{"compound": "rock-salt titanium mononitride", "method": "MEAM (force field)", "unit-cell volume (Z = 4) [Å³]": 76.33}
{"compound": "Cd1 Se1 Te2 Zn2", "space_group": "Cm, No. 8", "method": "Stillinger-Weber (force field)", "unit-cell volume [Å³]": 336.7, "number of atoms in the cell": 12}
{"compound": "B2 YAl", "method": "HSE06 hybrid DFT", "unit-cell volume [Å³]": 46.43, "number of formula units Z": 1}
{"compound": "Cu4 Ga1 Hf1", "space_group": "F-43m, No. 216", "method": "MS-B86bl", "unit-cell volume (Z = 4) [Å³]": 324.7}
{"compound": "Al1 C4 Co1 Mn2", "space_group": "C2, No. 5", "method": "HSE06 hybrid DFT", "remark": "doubtful", "unit-cell volume (16 atoms) [Å³]": 180.7}
{"compound": "HfZr2Ti3NiAl2", "space_group": "Amm2", "method": "DFT (PBEsol)", "unit-cell volume (Z = 2) [Å³]": 318.0}
{"compound": "C2 S1 Sn1 Ti4", "space_group": "P-6m2, No. 187", "method": "r2SCAN meta-GGA", "unit-cell volume (8 atoms) [Å³]": 109.3}
{"compound": "WRu5N3", "space_group": "P3m1", "method": "HSE06 hybrid DFT", "unit-cell volume [Å³]": 99.31, "number of atoms in the cell": 9}
{"compound": "Pt3 Tc1", "space_group": "R-3m, No. 166", "method": "r2SCAN meta-GGA", "unit-cell volume (hexagonal axes) [Å³]": 359.5, "number of formula units Z": 6}
{"compound": "Ge1 Nb1 Si3 W1", "space_group": "Cm, No. 8", "method": "r2SCAN meta-GGA", "unit-cell volume (12 atoms) [Å³]": 172.7, "volume per atom [Å³]": 14.39}
{"compound": "C1 N1 Ta1 V1", "space_group": "P31m, No. 157", "method": "PET-OMat-S (machine-learned potential)", "unit-cell volume (Z = 3) [Å³]": 121.4}
{"compound": "lithium zinc vanadate", "space_group": "R3, No. 146", "method": "r2SCAN meta-GGA", "unit-cell volume (hexagonal axes) [Å³]": 1632, "number of atoms in the cell": 126}
{"compound": "Cl1 I3 Pd1", "space_group": "Cc, No. 9", "method": "r2SCAN+rVV10", "unit-cell volume (Z = 4) [Å³]": 623.6, "volume per atom [Å³]": 31.18}
{"compound": "Ge4 N4 O1 S1", "space_group": "Cm, No. 8", "method": "SevenNet-0+D3(BJ) (machine-learned potential)", "unit-cell volume (Z = 2) [Å³]": 289.3}
{"compound": "Ir7 Ru3", "space_group": "C2/m, No. 12", "method": "r2SCAN meta-GGA", "unit-cell volume [Å³]": 279.6, "number of atoms in the cell": 20}
{"compound": "Ni1 O6 Rh1 Sr2", "space_group": "P2_1/c, No. 14", "method": "r2SCAN+U", "unit-cell volume [Å³]": 240.4, "number of atoms in the cell": 20, "volume per atom [Å³]": 12.02}
{"compound": "zirconium(IV) chloride", "space_group": "P2/c, No. 13", "method": "DFT (PBE)", "unit-cell volume [Å³]": 357.6, "number of formula units Z": 2}
{"compound": "ordered Li0.5Na0.5NbO3", "space_group": "Pmm2, No. 25", "method": "SevenNet-l3i5 (machine-learned potential)", "unit-cell volume [Å³]": 132.2, "number of atoms in the cell": 10}
{"compound": "B2 VRu", "space_group": "Pm-3m", "method": "MS0", "unit-cell volume [Å³]": 26.68, "number of atoms in the cell": 2}
{"compound": "PdZr2SeS3", "space_group": "Pm", "method": "r2SCAN meta-GGA", "unit-cell volume [Å³]": 152.2, "number of formula units Z": 1}
{"compound": "δ-MoN", "space_group": "P63mc", "method": "revTPSS", "unit-cell volume [Å³]": 159.5, "number of atoms in the cell": 16}
{"compound": "SrVO3(OH)", "space_group": "P1", "method": "r2SCAN meta-GGA", "unit-cell volume (28 atoms) [Å³]": 374.1}
{"compound": "Ag2 Ge1 Hg1 Se2 Te2", "space_group": "Ama2, No. 40", "method": "PET-OMAD-S (machine-learned potential)", "unit-cell volume (32 atoms) [Å³]": 923.1}
{"compound": "Na5P3O10", "space_group": "C2/c", "method": "r2SCAN meta-GGA", "unit-cell volume (72 atoms) [Å³]": 943.9}
{"compound": "ordered Mg0.5Hg0.5S", "space_group": "R-3m, No. 166", "method": "r2SCAN meta-GGA", "unit-cell volume (hexagonal axes, 12 atoms) [Å³]": 289.6}
{"compound": "carbon dioxide", "space_group": "R-3m, No. 166", "method": "HSE06+D3", "remark": "doubtful: two programs disagree under rVV10", "unit-cell volume (hexagonal axes, 9 atoms) [Å³]": 139.0}
{"compound": "lanthanum orthotantalate", "space_group": "I4_1/amd, No. 141", "method": "r2SCAN meta-GGA", "unit-cell volume (Z = 4) [Å³]": 397.2}
{"compound": "La4 O4 Pb3 Si1", "space_group": "I4mm, No. 107", "method": "r2SCAN meta-GGA", "unit-cell volume [Å³]": 562.0, "number of atoms in the cell": 24}
{"compound": "F2 Fe1 O6 S2", "space_group": "P1, No. 1", "method": "r2SCAN+U", "unit-cell volume (Z = 1) [Å³]": 138.8}
{"compound": "Eu1 Te2 Zn1", "space_group": "R-3m, No. 166", "method": "DFT (PBE)", "unit-cell volume (hexagonal axes) [Å³]": 357.6, "number of formula units Z": 3, "volume per atom [Å³]": 29.80}
{"compound": "Ga5Sb3Se3", "space_group": "Pmm2", "method": "DFT (PBEsol)", "unit-cell volume (11 atoms) [Å³]": 304.2}
{"compound": "TaNbAsP", "space_group": "Imm2", "method": "SevenNet-0 (machine-learned potential)", "unit-cell volume [Å³]": 136.0, "number of atoms in the cell": 8, "volume per atom [Å³]": 17.00}